Fe13Co2Ir in No. 123
functional: r2SCAN+rVV10
remark: another spin order may be lower
net moment per formula unit: 39.03 μB

Ca2MgCoRh in No. 15
functional: HISS
remark: another spin order may be lower
total spin moment: 1.91 μB per formula unit

Mn5Co6Ru in No. 65
functional: DFT (r2SCAN)
magnetic moment: 25.26 μB/formula unit

VCo3 in No. 139
functional: DFT-PBEsol
remark: another spin order may be lower
total spin moment: 1.89 μB per formula unit

iseite (Mn2Mo3O8)
functional: DFT-PBE
magnetic moment: 0.00 μB per formula unit

InGa3N4 in P63mc
functional: DFT (r2SCAN)
total magnetic moment: 0.00 μB/formula unit

Na12Co4(TeO4)(CO3)4(PO4)3 in P1
functional: r2SCAN+U
remark: the magnetic order is undecided
net moment per formula unit: 1.00 μB

Rb2FePd2Se4 in No. 69
functional: r2SCAN+rVV10
net magnetic moment: 0.00 μB/formula unit